Calculated properties

Calculations on orthorhombic LuY2N3 (#44) with hybrid DFT (HSE06) yield a calculated smallest direct gap of 3.223 eV.

With optB86b-vdW, we obtain for Li2MgGeTe4 (I-4) (+2% biaxial strain in the (001) plane, other dimensions held) a calculated smallest direct gap of 1.334 eV.

Calculations on trigonal TiZr3SSe7 (#156) with HSE06+D3 yield a calculated smallest direct gap of 0.896 eV.

With TPSSh, we obtain for triclinic Cd2SiGeP3Bi (#1) a calculated smallest direct gap of 0.955 eV.

With r2SCAN+D3(BJ), we obtain for monoclinic PNO2F6 (#12) (at p = 1 GPa) a calculated smallest direct gap of 4.077 eV.

With optB86b-vdW, we obtain for a (100)-oriented monoclinic CaTi2WO8 surface (#12) (thickness t = 10.5 Å) a calculated smallest direct gap of 2.019 eV.

With DFT (PBEsol), we obtain for rhombohedral RbYSe2 (#160) a calculated smallest direct gap of 2.527 eV.

With DFT-LDA, we obtain for tetragonal MgBeSi2As4 (#82) ((001) biaxial strain, ε = -3%) a calculated smallest direct gap of 1.028 eV.

Calculations on tetragonal GaPSe4 (#112) (at p = 0.5 GPa) with rVV10 yield a calculated smallest direct gap of 1.163 eV.

With hybrid DFT (HSE06), we obtain for trigonal NaLiV2S4 (#164) a calculated smallest direct gap of 0.998 eV.

Calculations on cubic SnS2 (#227) with hybrid DFT (HSE06) yield a calculated smallest direct gap of 2.265 eV. As measured, SnS2 (CdI2 type, P-3m1) has a smallest direct gap of 2.88 eV (single crystal, forbidden direct transitions, optical absorption).

Calculations on RbKScF5 (Pmmm) with hybrid DFT (HSE06) yield a calculated smallest direct gap of 8.473 eV.